DFT results

r2SCAN+U+rVV10 predicts that V2Br3Cl3 (space group P1) has a spacing between the uppermost valence band and the next one of like spin of 0.01 eV. r2SCAN+U+rVV10 gives FeH2C8O8F12 (space group P-1) a spacing between the uppermost valence band and the next one of like spin of 0.04 eV and an absolute energy difference between the majority- and minority-spin VBMs of 1.39 eV. r2SCAN+U+rVV10 predicts that HgFeO3 (space group P21/m) has a spacing between the uppermost valence band and the next one of like spin of 0.02 eV. r2SCAN+U+rVV10 gives KMnAsCl6 (space group P312) a spacing between the uppermost valence band and the next one of like spin of 0.00 eV.